Simulation summary

Compound, Space group, Case, Functional, Remark, Result, measured
cubic RhCuZnIn, F-43m, -, r2SCAN meta-GGA, -, R at λ = 450 nm 29 %; R at λ = 550 nm 50 %; R at λ = 633 nm 55 %; R at λ = 650 nm 57 %, -
MgNiPt2, P4/mmm, -, r2SCAN meta-GGA, -, elastic constant C11 263 GPa; elastic constant C12 144 GPa; elastic constant C13 150 GPa; elastic constant C33 226 GPa; elastic constant C44 107 GPa; elastic constant C66 125 GPa, -
orthorhombic CuMg14CoO16, Pmmm, -, r2SCAN+U shifted to the HSE06 gap, -, long-wavelength refractive index 1.77; ε_inf 3.12; index of refraction at 589 nm 1.82; long-wavelength Δn 0.144; birefringence at a wavelength of 589 nm 0.224; Abbe's number 13, -
rhombohedral KTe3O6F, R-3, -, r2SCAN meta-GGA, -, K-site Vzz -0.60 ×10²¹ V/m²; K-site field-gradient asymmetry parameter 0.00; K NQCC (absolute value) 0.879 MHz; highest nuclear quadrupole resonance frequency of potassium 0.440 MHz; Te-site Vzz -52.7 ×10²¹ V/m²; Te-site field-gradient asymmetry parameter 0.15, -
monoclinic Mn2Pd8In, C2/m, -, r2SCAN meta-GGA, -, In 5p orbital occupancy per atom 2.0; centroid of the occupied In 5p PDOS (EF = 0) -3.67 eV, -
Cd0.75Mg0.25Se, P63mc, random alloy, HSE06 hybrid DFT, -, theoretical band gap with SOC 1.94 eV; theoretical band-gap bowing 0.32 eV, -
Sr2Au2Bi, Immm, -, r2SCAN+rVV10, -, "Drude plasma frequency 4.50 eV; vF,rms 7.61 ×10⁵ m/s; product of resistivity and mean free path 20.3 ×10⁻¹⁶ Ω m²; minimum plasma frequency 2.95 eV; ħω_p (max) 5.71 eV; product of resistivity and electron mean free path along the most favourable axis 14.6 ×10⁻¹⁶ Ω m²", -
orthorhombic yttrium(III) fluoride, Pnma, "Br diffusing interstitially, 1+ charge state", r2SCAN meta-GGA, -, migration barrier along [0 1 0] 1.04 eV; 3D migration energy Em (upper bound) 1.40 eV, -
cubic ZrCoNiAl, F-43m, -, r2SCAN meta-GGA, -, average Bader volume per Zr atom 12.9 Å³; average Bader volume per Co atom 17.1 Å³; average Bader volume per Ni atom 17.3 Å³; average Bader volume per Al atom 9.5 Å³, -
Ta2FeB2, Immm, -, r2SCAN meta-GGA, -, "Drude plasma frequency 4.38 eV; vF,rms 5.01 ×10⁵ m/s; product of resistivity and mean free path 13.2 ×10⁻¹⁶ Ω m²; minimum plasma frequency 4.28 eV; ħω_p (max) 4.57 eV; product of resistivity and electron mean free path along the most favourable axis 12.1 ×10⁻¹⁶ Ω m²", -
ScNbB3, Cmcm, "neutral Nb vacancy, 50-atom cell, from the pure elements", r2SCAN meta-GGA, -, formation energy E_f 5.27 eV, -
tetragonal LiBe2AlTe4, I-42m, -, r2SCAN+rVV10, -, Te-site Vzz -26.1 ×10²¹ V/m²; Te-site field-gradient asymmetry parameter 0.44, -
chalcopyrite cadmium tin diphosphide, I-42d, "N replacing P, 1 in 16", HISS, -, theoretical maximum gap around the Fermi energy 1.356 eV; theoretical HOMO-LUMO gap 1.356 eV, "undoped CdSnP2 (chalcopyrite, I-42d): band gap = 1.17 eV"
tetragonal In4GaNAs4, I-4, -, HSE06 hybrid DFT, -, average volume per atom 24.2 A^3/atom, -
tetragonal ordered BaCu2Sb1.5As0.5, P-4m2, -, r2SCAN meta-GGA, -, bulk modulus B0 66 GPa, -
CaYAgSe3, P21/m, -, r2SCAN meta-GGA, -, average volume per atom 25.0 A^3/atom, -
tetragonal Ba2LaCu2NbO8, I4/mcm, -, PBE0, -, maximum atomic magnetic moment μ_max 0.68 Bohr magnetons; volume magnetization μ0M 0.00 T; energy of the lowest non-ferromagnetic order relative to the ferromagnetic state -136 meV per magnetic atom, -
monoclinic MnRh2, C2/m, -, PBEsol+DMFT, not the ground state, largest long-lived d-shell local moment in the paramagnetic state 3.568 Bohr magnetons; largest instantaneous d-shell moment m_inst 3.755 Bohr magnetons, -
monoclinic ordered La2BiSb0.5As0.5, P2/m, -, r2SCAN+rVV10, -, position of the reflectivity dip 600 nm; reflectivity at the dip 33 %, -
trigonal LaBi2O6, P-31m, -, r2SCAN meta-GGA, -, spectral extent of optical hyperbolicity 0.27 eV; average interband ε₂ between 800 and 2500 nm 0.72, -
Pm-3m Ni3Ge(100) on I4/mmm Bi2O2Se(112), -, -, r2SCAN+rVV10, -, shortest nearest-neighbour distance across the interface 1.98 Å, -
orthorhombic Sr2SiO4 (distrontium silicate), Fddd, "(011) face, Sr termination above O, from the bulk band edges", HSE06 hybrid DFT, -, surface ionization potential 6.47 eV, -
α-cobaltous iodide, -, -, HSEsol, in its own antiferromagnetic order, magnetization M 0.00 Bohr magnetons per atom, -
half-Heusler LiGaSi, -, -, r2SCAN meta-GGA, -, elastic constant C11 126 GPa; elastic constant C12 36.5 GPa; elastic constant C44 64.5 GPa, -
tetragonal Rb3Hg2F7, I4/mmm, -, r2SCAN meta-GGA, -, conduction-band effective mass 0.55 m_0, -
orthorhombic BaSrMnTe3, Pnma, -, r2SCAN+rVV10, -, Ba-site Vzz -3.61 ×10²¹ V/m²; Ba-site field-gradient asymmetry parameter 0.05; Ba NQCC (absolute value) 20.6 MHz; highest nuclear quadrupole resonance frequency of barium 10.3 MHz; Sr-site Vzz 2.27 ×10²¹ V/m²; Sr-site field-gradient asymmetry parameter 0.78, -
tetragonal Sc3AuAl2, P4/mmm, -, r2SCAN meta-GGA, -, average volume per atom 19.4 A^3/atom, -
Ba2Cu2FeO6, R-3m, -, r2SCAN+U, "has imaginary modes; may be too low, without LO-TO splitting", frequency of the highest phonon mode 665 cm⁻¹, -
rhombohedral CuSnAs, R-3m, -, r2SCAN+rVV10, -, mass density 6.959 g/cm³; mean distance to the closest neighbouring atom 2.512 Å; length of lattice vector a 4.015 Å; c 26.37 Å; average of the 7 shortest interatomic distances from the Cu site 2.574 Å, -
cubic ordered VW0.5Mo0.5, Fm-3m, -, HSE06 hybrid DFT, -, softest optical mode frequency at q = 0 (negative if unstable) 184.4 cm⁻¹, -
kesterite Cu2ZnGeTe4, -, at 1.5 GPa, r2SCAN meta-GGA, -, change in cell volume -2.553 %, -
alpha-germanium(II) selenide, -, Ge antisite on the Se site, HSE06 hybrid DFT, further charges may be stable, (0/2−) level relative to the valence band maximum 0.62 eV; (0/2−) level's depth below the conduction band minimum 0.74 eV, -